DFT results

Formula	Symmetry	Functional	Result
SiSn	P3m1	GGA-PBEsol	cell volume 538.3 Å³; number of formula units Z 10; volume per atom 26.91 Å³
Li6NpO6	R-3m, #166	r2SCAN+U	volume of the conventional unit cell (hexagonal axes) 440.7 Å³; number of formula units Z 3; volume per atom 11.30 Å³
Pb2Rh	Fm-3m, #225	GGA-PBEsol	cell volume V 283.4 Å³; number of formula units Z 4
AlGaLi2Se4	I-42m, #121	PBE0+SOC	cell volume 367.4 Å³; number of formula units Z 2
RbTlO	P4/nmm	SevenNet-l3i5+D3(BJ) (machine-learned potential)	volume of the conventional unit cell 191.4 Å³; number of formula units Z 2
orthorhombic perovskite GdO3Rh	-	r²SCAN	unit cell volume (Z = 4) 233.8 Å³; volume per atom 11.69 Å³
cadmium diarsenide	P4_12_12, #92	r²SCAN	volume of the unit cell 658.8 Å³; number of formula units Z 8
Al4CuPtTi2	P4/mmm, #123	r²SCAN	unit cell volume (Z = 1) 118.9 Å³
ordered Hf0.5Zr0.5As2	Pmn2_1, #31	PET-OMat-S (machine-learned potential)	unit cell volume 230.1 Å³; number of atoms in the cell 12
nickel(II) orthosilicate	Fd-3m, #227	r²SCAN	unit cell volume (56 atoms) 519.7 Å³
K3Na2P3Sn	Cmce, #64	r2SCAN+rVV10	cell volume 1956 Å³; number of formula units Z 8
CsTl2NbSe4	I-42m	PET-OMat-S (machine-learned potential)	unit cell volume (16 atoms) 580.1 Å³
AlCaF6	Fm-3m, #225	vdW-DF-cx	cell volume V 542.2 Å³; number of formula units Z 4
Heusler Ni2ScSn	-	GGA-PBEsol	unit cell volume (16 atoms) 235.7 Å³
O6VY3	R-3, #148	r²SCAN	cell volume (hexagonal axes, 60 atoms) 813.6 Å³; volume per atom 13.56 Å³
Ca3S7Sn2	Pbam, #55	r²SCAN	conventional cell volume (Z = 2) 544.8 Å³